formula	space group	case	method	remark	result
Au3RbS2	No. 12	-	HSE06	-	theoretical smallest direct gap 2.461 eV
GeO2	No. 60	-	r2SCAN	-	nearest-neighbour Ge–O distance 1.86 angstrom
ZrTi3O2S2	P3m1	-	SevenNet-0 (machine-learned potential)	doubtful: it relaxed to a cell whose proportions differ from the given one's by over 8%; without LO-TO splitting	maximum zone-center phonon frequency (no LO-TO splitting) 367 cm-1
Na2BiInTe4	P2/m	-	r2SCAN+rVV10 shifted to the HSE06 gap	-	theoretical absorption onset energy minus bandgap 1.02 eV; direct absorption edge (α = 10 μm⁻¹) 1.89 eV; direct contribution to the absorption coefficient at 589 nm 34 per μm; photovoltaic efficiency limit of a 0.5 μm film from direct optical transitions 7.5 %
PbK	No. 142	-	r2SCAN	-	bulk-to-shear modulus ratio 1.59; longitudinal acoustic velocity 2.16 km s⁻¹; transverse elastic wave velocity vt 1.26 km s⁻¹; average sound velocity 1.40 km s⁻¹; Debye temperature θD 122 K; κph,min 0.22 W/(m·K)
FePS3	No. 12	after r2SCAN+rVV10 structural relaxation	CAM-B3LYP	-	theoretical minimum direct energy gap 5.65 eV
CuMg5O6	C2	-	r2SCAN+U	-	maximum local magnetic moment 0.66 μ_B; magnetisation μ0M 0.00 T; energy by which FM order is favored over the best competing order -22 meV per magnetic atom
Cu2Pt3	No. 166	under 16 GPa	AM05	-	mean density of states in a window of roughly ±0.2 eV centred on EF 0.774 states/eV per atom
NbSi2/Ga2AsP(110) contact	-	-	r2SCAN with HSE06 band edges	this method failed a lab check: a barrier's change between two contacts on one III–V crystal; this method failed a lab check: a barrier's change between two nitrides or other such compounds on Si or Ge	n-type SBH 0.922 eV; p-type SBH 0.885 eV
Ta/6H-SiC(000-1) contact	-	-	r2SCAN	-	specific interfacial energy 0.94 J/m2
Be2HgCd2Se5	No. 160	-	RS-DDH	-	theoretical band gap 1.45 eV
Al5CoLa	No. 123	-	r2SCAN	-	interband ε2 at 3 eV 20; interband ε2 at 5 eV 7.2
Rb2CoNp3O12	P1	-	r2SCAN+U	-	energy above hull (E_hull) 73 meV/atom; calculated density 6.02 g cm⁻³
Bi4Pd4Zr3	No. 121	hole carriers	r2SCAN + SOC	The undoped crystal's own electrons and holes change the coefficient by 10 μV/K or more up to 10¹⁹ per cm³ at 600 K and up to 10²⁰ at 900 K, and the second set's often at heavier doping and lower temperature too. Those values, of which some even have their sign reversed, hang on the gap, and on giving electrons and holes the same relaxation time. HSE06 gives these bands a gap of 0.54 eV	Seebeck coefficient α for a doping density of 1e+18/cm³ at 600 K 140 uV/K; Seebeck coefficient α for a doping density of 1e+19/cm³ at 600 K 438 uV/K; Seebeck coefficient α for a doping density of 1e+20/cm³ at 600 K 266 uV/K; Seebeck coefficient α for a doping density of 1e+21/cm³ at 600 K 107 uV/K
LiCsSiP2	No. 12	-	r2SCAN+rVV10	-	effective hole mass parallel to b 0.29 m_e; a-axis hole mass mh,a 1.3 m_e
ScNb2Zn6	P6/mmm	-	r2SCAN	-	smallest zinc–zinc separation d_min 2.42 angstrom; nearest-neighbour Nb–Zn distance 2.87 angstrom; nearest-neighbour Sc–Zn distance 2.90 angstrom